Simulation summary

Compound	Symmetry	Functional	Result
LaMg3Ag2	P6/mmm, No. 191	DFT-r2SCAN	interband ε2 (0.5 eV) 111; interband ε2 (0.75 eV) 66; interband ε2 (1 eV) 42; interband ε2 (1.25 eV) 30; interband ε2 (1.5 eV) 21; interband ε2 (2 eV) 12
La4GeSbS2	P2/m, No. 10	r2SCAN+rVV10	interband ε2 (3 eV) 7.5; interband ε2 (5 eV) 6.9
SrAg2AlSe4	I222, No. 23	r2SCAN+rVV10	interband ε2 (0.5 eV) 10; interband ε2 (0.75 eV) 8.3; interband ε2 (1 eV) 5.2; interband ε2 (1.25 eV) 3.9; interband ε2 (1.5 eV) 2.6; interband ε2 (2 eV) 2.0
LiAg2Al	Fm-3m	DFT-r2SCAN	interband ε2 (0.5 eV) 48; interband ε2 (0.75 eV) 18; interband ε2 (1 eV) 6.0; interband ε2 (1.25 eV) 2.9; interband ε2 (1.5 eV) 1.6; interband ε2 (2 eV) 1.3
Hf2NbZn	P4/mmm, No. 123	DFT-r2SCAN	interband ε2 (0.5 eV) 60; interband ε2 (0.75 eV) 51; interband ε2 (1 eV) 44; interband ε2 (1.25 eV) 38; interband ε2 (1.5 eV) 31; interband ε2 (2 eV) 21
Pd2PtGa2	Cmc21	DFT-r2SCAN	interband ε2 (3 eV) 12; interband ε2 (5 eV) 7.5
ZrPd6Pt2	C2/m, No. 12	DFT-r2SCAN	interband ε2 (0.5 eV) 97; interband ε2 (0.75 eV) 67; interband ε2 (1 eV) 52; interband ε2 (1.25 eV) 45; interband ε2 (1.5 eV) 39; interband ε2 (2 eV) 22
Sr2PtAuAl4	Amm2, No. 38	DFT-r2SCAN	interband ε2 (0.5 eV) 49; interband ε2 (0.75 eV) 35; interband ε2 (1 eV) 21; interband ε2 (1.25 eV) 17; interband ε2 (1.5 eV) 17; interband ε2 (2 eV) 11
Rh3Pt5	P4/mmm	DFT-r2SCAN	interband ε2 (3 eV) 13; interband ε2 (5 eV) 4.4
Ag4Zn	Immm, No. 71	DFT-r2SCAN	interband ε2 (3 eV) 3.0; interband ε2 (5 eV) 3.7
La2Rh2Au	P4/mbm, No. 127	DFT-r2SCAN	interband ε2 (3 eV) 13; interband ε2 (5 eV) 8.9
Ce2PS	I4_1/amd, No. 141	DFT-r2SCAN	interband ε2 (3 eV) 5.1; interband ε2 (5 eV) 6.6
Zr2Ni2Pd	P4/mbm	DFT-r2SCAN	interband ε2 (3 eV) 18; interband ε2 (5 eV) 9.2
ScVSi	P4/nmm	DFT-r2SCAN	interband ε2 (3 eV) 12; interband ε2 (5 eV) 4.9
PtAuTe4	C2/m, No. 12	r2SCAN+rVV10	interband ε2 (0.5 eV) 94; interband ε2 (0.75 eV) 78; interband ε2 (1 eV) 59; interband ε2 (1.25 eV) 51; interband ε2 (1.5 eV) 38; interband ε2 (2 eV) 22
Zr3N2	P-3m1, No. 164	DFT-r2SCAN	interband ε2 (0.5 eV) 43; interband ε2 (0.75 eV) 43; interband ε2 (1 eV) 49; interband ε2 (1.25 eV) 25; interband ε2 (1.5 eV) 20; interband ε2 (2 eV) 25
V2Rh9Pt	P4/mmm, No. 123	DFT-r2SCAN	interband ε2 (3 eV) 20; interband ε2 (5 eV) 5.2
Nb4InC2Bi	P-6m2	DFT-r2SCAN	interband ε2 (0.5 eV) 47; interband ε2 (0.75 eV) 49; interband ε2 (1 eV) 38; interband ε2 (1.25 eV) 36; interband ε2 (1.5 eV) 28; interband ε2 (2 eV) 20
BaHgIn3	I4mm, No. 107	DFT-r2SCAN	interband ε2 (0.5 eV) 31; interband ε2 (0.75 eV) 17; interband ε2 (1 eV) 18; interband ε2 (1.25 eV) 24; interband ε2 (1.5 eV) 31; interband ε2 (2 eV) 20
Zr2GeC MAX phase	-	DFT-r2SCAN	interband ε2 (3 eV) 13; interband ε2 (5 eV) 8.3
bismuth antimonide	Imm2, No. 44	r2SCAN+rVV10	interband ε2 (0.5 eV) 174; interband ε2 (0.75 eV) 108; interband ε2 (1 eV) 87; interband ε2 (1.25 eV) 61; interband ε2 (1.5 eV) 49; interband ε2 (2 eV) 48
Sc4TcTl3	P4/mmm, No. 123	DFT-r2SCAN	interband ε2 (0.5 eV) 40; interband ε2 (0.75 eV) 25; interband ε2 (1 eV) 23; interband ε2 (1.25 eV) 25; interband ε2 (1.5 eV) 23; interband ε2 (2 eV) 22
MgAgSb	Pnma	DFT-r2SCAN	interband ε2 (3 eV) 22; interband ε2 (5 eV) 7.1
Rh2GaP	P2_1/c, No. 14	DFT-r2SCAN	interband ε2 (0.5 eV) 32; interband ε2 (0.75 eV) 32; interband ε2 (1 eV) 17; interband ε2 (1.25 eV) 17; interband ε2 (1.5 eV) 17; interband ε2 (2 eV) 18
La2CoPtC	P4/mmm, No. 123	DFT-r2SCAN	interband ε2 (3 eV) 10; interband ε2 (5 eV) 8.4
Ni3RuSi4	Pm, No. 6	DFT-r2SCAN	interband ε2 (0.5 eV) 16; interband ε2 (0.75 eV) 16; interband ε2 (1 eV) 22; interband ε2 (1.25 eV) 21; interband ε2 (1.5 eV) 16; interband ε2 (2 eV) 18
LaScCu2Sn2	P-3m1, No. 164	DFT-r2SCAN	interband ε2 (0.5 eV) 28; interband ε2 (0.75 eV) 23; interband ε2 (1 eV) 23; interband ε2 (1.25 eV) 17; interband ε2 (1.5 eV) 16; interband ε2 (2 eV) 16
MgZr3	P4/mmm, No. 123	DFT-r2SCAN	interband ε2 (3 eV) 14; interband ε2 (5 eV) 6.3
cubic Laves phase PuPt2	-	DFT-r2SCAN	interband ε2 (3 eV) 17; interband ε2 (5 eV) 7.9
Sc4NS3	Cmmm, No. 65	DFT-r2SCAN	interband ε2 (0.5 eV) 48; interband ε2 (0.75 eV) 38; interband ε2 (1 eV) 23; interband ε2 (1.25 eV) 14; interband ε2 (1.5 eV) 11; interband ε2 (2 eV) 4.8
Sc3PdCu2Al3	P-62m, No. 189	DFT-r2SCAN	interband ε2 (3 eV) 9.5; interband ε2 (5 eV) 9.9
Sr2Ca2Zn	I4/mmm, No. 139	DFT-r2SCAN	interband ε2 (0.5 eV) 65; interband ε2 (0.75 eV) 39; interband ε2 (1 eV) 20; interband ε2 (1.25 eV) 17; interband ε2 (1.5 eV) 9.9; interband ε2 (2 eV) 4.2